At the PET-OMat-S (machine-learned potential) level, trigonal manganese silicon telluride in #163 (remark: not the ground state) shows a cell volume V of 620.8 Å³ and a number of atoms in the cell of 22.
According to DFT (PBEsol), Ag in Fm-3m has a unit cell volume of 66.59 Å³, a number of atoms in the cell of 4 and a volume per atom of 16.65 Å³.
According to DFT (r2SCAN), tetragonal PtFe₃ in #123 has a unit cell volume (4 atoms) of 52.24 Å³.
According to HSEsol, A15 IrTi₃ in #223 has a cell volume V of 120.8 Å³, a number of atoms in the cell of 8 and a volume per atom of 15.10 Å³.